{"compound": "NbCoSi", "space_group": "#189", "method": "r2SCAN", "bulk modulus B0 [GPa]": 217}